DFT results

AlGeRu [P4/nmm, No. 129]
functional: the learned potential PET-MAD, at its own relaxed structure and not DFT's
volume of the structure optimised with an ML potential alone: 15.87 Å³/atom
ML-potential formation energy at its own relaxed geometry: -0.403 eV/atom
energy above the convex hull after relaxation with a machine-learned potential alone: 117 meV per atom

CaMg2P2 [P-3m1]
functional: r²SCAN
volume per atom: 21.6 Å³/atom

galena (PbS)
functional: r²SCAN
cell parameter a: 5.974 Å
crystal density: 7.455 g/cm3
avg. NN distance r$_{NN}$: 2.987 Å
experiment: a = 5.936 Å (cubic, 299 K), density 7.5 g/cm³ (cubic)

Li2TiH6 [P-62m]
functional: HSE
calculated band gap: 3.57 eV

wurtzite InN, P = 6 GPa
functional: HSE
calculated smallest valence-to-conduction band gap at the same k-point: 0.891 eV
experiment: InN (wurtzite, P63mc) at ambient pressure: band gap 0.7 eV (298 K, approximate)

Co$_{9}$Li$_{3}$O$_{18}$Y$_{2}$ [C2/m, No. 12]
functional: r2SCAN, of the electrons alone, at long wavelengths
real part of the refractive index: 2.452
double refraction: 0.563

C$_{2}$PtRb$_{2}$ [P$\bar{3}$m1, No. 164], under biaxial strain of +1.5% in the (0001) plane
functional: GGA-PBEsol
lowest zone-center optical phonon frequency (negative if imaginary): 34.31 1/cm
average lattice thermal conductivity at 300 K: 5.636 W m⁻¹ K⁻¹
phonon thermal conductivity κ$_{ph}$ in the plane normal to c at 300 K: 1.139 W m⁻¹ K⁻¹
c-axis κ$_{lat}$ at 300 K: 14.63 W m⁻¹ K⁻¹
mean κ$_{lat}$ of the monoisotopic crystal at T = 300 K: 5.689 W m⁻¹ K⁻¹

CsCl-type ClK
functional: GGA-PBEsol
mean high-frequency relative permittivity: 2.686
n$_{∞}$ (orientational average): 1.639
optical anisotropy Δn (n$_{e}$ − n$_{o}$): 0.000
experiment: ClK (Fm-3m): refractive index 1.5 (at 10600 nm, 298 K); ClK (NaCl type, Fm-3m): electronic permittivity 2.19 (optical frequency)

AlF$_{6}$Zr [P$\bar{1}$, No. 2]
functional: r²SCAN
formation energy: -3.73 eV/atom

Ca$_{6}$Rh [P$\bar{3}$m1, No. 164]
functional: r2SCAN+rVV10
crystal density: 2.17 g/cm3
cohesive energy (E$_{coh}$): 2.75 eV/atom

H$_{7}$KMg$_{2}$Na$_{2}$ [I4/mmm, No. 139]
functional: rev-vdW-DF2
formation energy: -0.28 eV/atom

LiSrAs [P-6m2]
functional: r²SCAN
crystal density: 3.89 g/cm3
formation energy with respect to competing phases: 90 meV per atom
cohesive energy (E$_{coh}$): 3.20 eV/atom

ZrO2 [P42/nmc], at 5 GPa
functional: GGA-PBE
calculated smallest valence-to-conduction band gap at the same k-point: 4.142 eV
experiment: ZrO2 (tetragonal, P42/nmc): smallest direct gap 5.87 eV (film, nanostructure, 5 nm layers in Al2O3 nanolaminate, Al2O3 absorption subtracted, optical transmission and reflection)

half-Heusler CoSbTi, under biaxial strain of +1.2% in the (001) plane
functional: GGA-PBEsol
n$_{∞}$ (orientational average): 4.485

La$_{2}$O$_{8}$SbTa [Cm, No. 8]
functional: HSE06+D3(BJ)
calculated smallest valence-to-conduction band gap at the same k-point: 5.176 eV

BaBi$_{4}$Te$_{2}$Y$_{2}$ [P4mm, No. 99]
functional: r2SCAN, for the best-conducting or the mean polarisation
energy ħω_pl of the lowest plasma resonance (highest-conductivity or mean polarisation): 13.59 eV

CuFPbSe [P4/nmm, No. 129]
functional: an optimally tuned hybrid (PBE-based, with a spin-orbit correction)
calculated lowest direct band gap minus fundamental band gap from the optimally tuned hybrid: 0.38 eV

CuH$_{6}$LiSr$_{2}$ [I4/m, No. 87], treated as non-magnetic
functional: r2SCAN+rVV10
crystal density: 3.91 g/cm3
cohesive energy (E$_{coh}$): 2.87 eV/atom

NbNi$_{2}$ScSn$_{2}$ [R3m, No. 160]
functional: r²SCAN
crystal density: 7.48 g/cm3
cohesive energy (E$_{coh}$): 4.96 eV/atom

Cu$_{2}$Mg [P6/mmm, No. 191]
functional: PET-OMat-S (machine-learned potential)
modulus of rigidity (Hill average): 32.25 GPa
isotropic Young's modulus in the Voigt–Reuss–Hill (VRH) scheme: 85.32 GPa
elastic stiffness constant C$_{11}$: 153.8 GPa
elastic stiffness constant C$_{12}$: 82.31 GPa
elastic stiffness constant C$_{13}$: 47.65 GPa
elastic stiffness constant C$_{33}$: 95.94 GPa
experiment: Cu2Mg (Fd-3m): shear modulus 36 GPa (Voigt average from measured stiffnesses)

AuNb$_{7}$ [Im$\bar{3}$m, No. 229]
functional: DFT-LDA
volume per atom: 16.9 Å³/atom

AlCoNi$_{2}$S$_{4}$ [Cm, No. 8]
functional: r²SCAN
calculated band gap: 0.34 eV

BaNb5O8 [P4/m]
functional: r²SCAN
total magnetic moment per atom: 0.00 μ_B/atom

Al$_{2}$CuRh [P4/mmm, No. 123]
functional: MACE-MPA-0 (machine-learned potential)
elastic stiffness constant C$_{44}$: 91.28 GPa
ν$_{VRH}$: 0.312
polycrystalline P-wave velocity: 5.877 km/s
shear sound speed (polycrystalline): 3.070 km/s
Debye characteristic temperature from elastic data: 431.6 K